First-principles data

the K-Pb compound KPb (space group I4_1/acd, tetragonal) was studied in perturbation theory (r²SCAN), where its optical dielectric constant (AMSET input) equals 11.6.
Within perturbation theory (r²SCAN), Ag2CdSnS4 (silver cadmium tin sulfide) (space group Pmn2_1, orthorhombic) is found to have an optical dielectric constant (AMSET input) of 6.6.
ZnSb2O4 (space group P42/mbc) (temperature: 900, bands: hse06, carriers: electrons, doping: 19) was studied in perturbation theory (r²SCAN), where its optical dielectric constant (AMSET input) equals 4.5.
Within perturbation theory (r²SCAN), Mg2HgTe3 (magnesium mercury telluride) (space group Imm2, orthorhombic) (temperature: 600, bands: hse06, carriers: electrons, doping: 19) is found to have an optical dielectric constant (AMSET input) of 6.6.
Tl2SiTe3 (space group P-1, triclinic) (temperature: 600, bands: hse06, carriers: electrons, doping: 19) was studied in perturbation theory (r²SCAN), where its optical dielectric constant (AMSET input) equals 9.7.
Within perturbation theory (r²SCAN), Ag2ZnO2 (silver zinc oxide) (space group P4_12_12, tetragonal) (temperature: 900, bands: hse06, carriers: electrons, doping: 19) is found to have an optical dielectric constant (AMSET input) of 6.8.
Within perturbation theory (r²SCAN), B4 ZnO is found to have an optical dielectric constant (AMSET input) of 4.4.
Within perturbation theory (r²SCAN), Cu2CdGeSeS3 (space group Cm, monoclinic) is found to have an optical dielectric constant (AMSET input) of 8.8.